Simulation summary

- Sr2ZnO3 (C2/c): r²SCAN isochoric molar heat capacity at 50 K 28.2 J/(mol K), isochoric molar heat capacity at 100 K 70.2 J/(mol K), isochoric molar heat capacity at 200 K 112.2 J/(mol K), isochoric molar heat capacity at 298 K 129.0 J/(mol K), isochoric molar heat capacity at 600 K 144.0 J/(mol K), isochoric molar heat capacity at 1000 K 147.6 J/(mol K)
- Hf2ZrNi4Bi4 (I-42m): r²SCAN isochoric molar heat capacity at 50 K 94 J/(mol K), isochoric molar heat capacity at 100 K 190 J/(mol K), isochoric molar heat capacity at 200 K 248 J/(mol K), isochoric molar heat capacity at 298 K 262 J/(mol K), isochoric molar heat capacity at 600 K 272 J/(mol K), isochoric molar heat capacity at 1000 K 273 J/(mol K)
- olivine iron germanium sulfide (Fe2GeS4): r²SCAN isochoric molar heat capacity at 50 K 37.8 J/(mol K), isochoric molar heat capacity at 100 K 92.4 J/(mol K), isochoric molar heat capacity at 200 K 142.1 J/(mol K), isochoric molar heat capacity at 298 K 158.2 J/(mol K), isochoric molar heat capacity at 600 K 170.1 J/(mol K), isochoric molar heat capacity at 1000 K 172.9 J/(mol K)
- vacancy-ordered double perovskite cesium hexachlorozirconate (Cs2ZrCl6): r²SCAN+rVV10 isochoric molar heat capacity at 50 K 101.7 J/(mol K), isochoric molar heat capacity at 100 K 160.2 J/(mol K), isochoric molar heat capacity at 200 K 201.6 J/(mol K), isochoric molar heat capacity at 298 K 213.3 J/(mol K), isochoric molar heat capacity at 600 K 221.4 J/(mol K), isochoric molar heat capacity at 1000 K 223.2 J/(mol K)
- AlCrMoO6 (P42nm): r²SCAN+U isochoric molar heat capacity at 50 K 9.0 J/(mol K), isochoric molar heat capacity at 100 K 42.3 J/(mol K), isochoric molar heat capacity at 200 K 113.4 J/(mol K), isochoric molar heat capacity at 298 K 156.6 J/(mol K), isochoric molar heat capacity at 600 K 203.4 J/(mol K), isochoric molar heat capacity at 1000 K 216.0 J/(mol K)
- CdZn4Te4Se (Imm2): r²SCAN+rVV10 isochoric molar heat capacity at 50 K 105 J/(mol K), isochoric molar heat capacity at 100 K 185 J/(mol K), isochoric molar heat capacity at 200 K 230 J/(mol K), isochoric molar heat capacity at 298 K 240 J/(mol K), isochoric molar heat capacity at 600 K 247 J/(mol K), isochoric molar heat capacity at 1000 K 249 J/(mol K)
- Sr2CrNbO6 (C2/m): r²SCAN+U isochoric molar heat capacity at 50 K 33 J/(mol K), isochoric molar heat capacity at 100 K 87 J/(mol K), isochoric molar heat capacity at 200 K 160 J/(mol K), isochoric molar heat capacity at 298 K 196 J/(mol K), isochoric molar heat capacity at 600 K 233 J/(mol K), isochoric molar heat capacity at 1000 K 243 J/(mol K)
- potassium tetrafluoroargentate(II) (K2AgF4) (P21/c): r²SCAN isochoric molar heat capacity at 50 K 46.9 J/(mol K), isochoric molar heat capacity at 100 K 100.8 J/(mol K), isochoric molar heat capacity at 200 K 145.6 J/(mol K), isochoric molar heat capacity at 298 K 159.6 J/(mol K), isochoric molar heat capacity at 600 K 170.8 J/(mol K), isochoric molar heat capacity at 1000 K 172.9 J/(mol K)